Computed values

r2SCAN run on Mo2La2N5 (P4/mmm, tetragonal) finished: theoretical density = 7.34 g/cc, atomisation energy per atom = 5.94 eV/atom, density of states at the Fermi energy = 0.239 per eV per atom